Calculated properties

Formula  Space group  System  Theory  Result
Ca1 Ni1 P2 Ru1  I-4m2  99Ru Mössbauer spectrum  r²SCAN  Ru Mössbauer shift δ (w.r.t. Ru metal) -0.40 mm/s; Ru quadrupole interaction eQV_zz -0.18 mm/s; V_zz(Ru) -2.28 ×10²¹ V/m²; EFG asymmetry parameter η at the Ru site 0.00
LaLu3Co4Si4  I4mm  -  GGA-PBEsol  isotropic aggregate V_P 4.261 km s⁻¹; speed of sound (shear waves, polycrystal) 2.335 km s⁻¹; Debye temperature from elastic constants 303.4 K
Fe1 Ge2 O7 Y1  C2/m  -  HSE  calculated band gap 4.2 eV
Cu2 Hf1 Y1  P4/mmm  lattice parameters set to YHfZn2 values  MS-B86bl  density of states within about 0.2 eV of the Fermi energy 1.066 states/eV per atom; mean carrier speed at the Fermi energy 2.600 10⁵ m/s
Au2 Bi2 Cs3 Rb1  Pm  -  r2SCAN+rVV10  V_zz(Rb) 0.71 ×10²¹ V/m²; EFG asymmetry parameter η at the Rb site 0.48; magnitude of C_Q(Rb) 2.29 MHz; highest Rb NQR frequency 1.19 MHz
O13 Sc2 Te5  P-1  (001) face, terminated by Te (out of TeO) over O (out of TeO) and O  r2SCAN+rVV10  Te surface-atom displacement along the outward normal, referenced to the slab center -0.11 angstrom
Cu1 Mg2 Sc1  I4/mmm  -  r²SCAN  shear modulus 31.7 GPa; modulus of elasticity 80.3 GPa; Poisson ratio (ν) 0.27; density 3.34 g/cc; bulk modulus (K) 57.4 GPa; universal anisotropy index (5G_V/G_R + K_V/K_R − 6) 1.3
Ba2SiSe4  P21/m  self-trapped electron  r2SCAN+rVV10  self-trapping energy 0.41 eV; level position below the CBM 1.62 eV; strain energy of the distorted lattice 1.21 eV; barrier height for site-to-site hopping 0.37 eV